Compound; Symmetry; Theory; Maximum effective transverse piezoelectric stress constant of a clamped thin film [C/m2]; Maximum energy harvesting figure of merit [GPa]
WN2; P6422; DFT-r2SCAN; 0.17; 0.17
orthorhombic barium magnesium fluoride (BaMgF4); Cmc2_1, orthorhombic; DFT-r2SCAN; 0.82; 5.7